| compound | method | result |
|---|---|---|
| R-3 CaPdF6(01-12) on Pca21 ZrO2(210) | r²SCAN+rVV10 with HSE06 band edges | valence offset (film less substrate) -2.21 eV; conduction offset (film less substrate) -3.27 eV |
| Mg$_3$Sb$_2$ (0001) [P-3m1]/YOF (01-12) [R-3m] heterointerface, coincidence cell 2 | r²SCAN+rVV10 with HSE06 band edges | valence offset (film less substrate) 4.53 eV; conduction offset (film less substrate) -1.61 eV |
| F-43m CdS(110) on I-42d CuAlTe2(110) | r²SCAN+rVV10 with HSE06 band edges | valence offset (film less substrate) -1.42 eV |
| P42/mnm MgF2(110) on P42/mnm ZnF2(100), fit 4 | r²SCAN+rVV10 with HSE06 band edges | valence offset (film less substrate) -0.924 eV; conduction offset (film less substrate) 2.55 eV |
| PbS (110) [Fm-3m]/BaTiO$_3$ (100) [P4mm] heterointerface | r²SCAN+rVV10 with HSE06 band edges | valence offset (film less substrate) 2.46 eV; conduction offset (film less substrate) -0.380 eV |
| AgAlS$_2$ (101) [I-42d]/TlInSe$_2$ (211) [I4/mcm] heterointerface | r²SCAN+rVV10 with HSE06 band edges | valence offset (film less substrate) -0.871 eV; conduction offset (film less substrate) 1.37 eV |
| BiOCl (001) [P4/nmm]/SrBi$_2$Ta$_2$O$_9$ (100) [Cmc2$_1$] heterointerface | r²SCAN+rVV10 with HSE06 band edges | valence offset (film less substrate) -0.267 eV; conduction offset (film less substrate) -0.640 eV |
| CuAlTe$_2$ (110) [I-42d]/LaLuO$_3$ (001) [Pnma] heterointerface | r²SCAN+rVV10 with HSE06 band edges | valence offset (film less substrate) 2.41 eV; conduction offset (film less substrate) -2.04 eV |